Calculated properties

We ran r2SCAN on Ir2CuB [Cmcm] and found that its volume-normalised absorption cross-section of a small spherical particle in water over 400–700 nm is 13 μm²/μm³ and its volume-normalised absorption cross-section of a small spherical particle in water over 700–1350 nm is 5.7 μm²/μm³.
When CuAuGa2Te2Se2 [C2] is calculated with r2SCAN+rVV10, the volume per atom is 25.4 Å3/atom.
When LaY4 [I4/m] is calculated with r2SCAN, the maximum ρλ over the transport axes is 31.6 ×10⁻¹⁶ Ω m².
We ran r2SCAN on Ti2PtN [Cmcm] and found that its minimum Ti–N interatomic distance is 2.03 Å and its minimum Ti–Pt interatomic distance is 2.64 Å.
We ran r2SCAN on CaPtAuIn [R3m] (cell parameters taken from SrPtAuIn) and found that its mean NN distance is 2.831 Å and its average of the 14 shortest interatomic distances from the Ca site is 3.514 Å.
When Au2In4Pb [I4mm] is calculated with PET-OMAD-S (machine-learned potential), the C44 is 7.93 GPa, the Hill-averaged Poisson ratio is 0.435, the isotropic aggregate VP is 2.350 km s⁻¹, the transverse elastic wave velocity in the polycrystal is 0.796 km s⁻¹ and the θD from the mean sound velocity is 94.50 K.
When Sn on Bi's site in BiInTeS2 [P21/m] (in the growth that favours it most) is calculated with r2SCAN+rVV10 with HSE06 band edges (remark: further charges may be stable), the defect formation energy E^f for a mid-gap Fermi level is 0.36 eV.
When KPb2InCl6 [R3] is calculated with r2SCAN+rVV10 shifted to the HSE06 gap, the absorption threshold for vertical transitions at α = 1 μm⁻¹ is 3.63 eV, the calculated excess of the optical onset over the energy gap is 0.00 eV, the absorption threshold for vertical transitions at α = 10 μm⁻¹ is 3.81 eV, the α_dir(589 nm) is 0.00 per μm and the theoretical maximum power conversion efficiency of a 0.5 μm thick solar cell from direct absorption is 0.8 %.
We ran r2SCAN+U on K2MnP2O7 [P2_1/c] and found that its volume per atom is 13.5 Å3/atom.
When MgSc2Zn [P4/mmm] is calculated with r2SCAN, the density of states within about 0.2 eV of the Fermi energy is 0.913 states/eV per atom.
When Ge10As11Sb18Se61 glass is calculated with r2SCAN+D3 (remark: a learned potential made the glass), the formation energy is -0.154 eV per atom.
We ran HSE06 on Hf on Al's site next to Mg on Al's site in α-Al2O3 [R-3c] and found that its E_bind (Fermi level at the valence band maximum, > 0 is attractive) is -0.03 eV, its E_bind (Fermi level in the middle of the gap, > 0 is attractive) is 0.57 eV and its E_bind (neutral defects, > 0 is attractive) is 6.66 eV.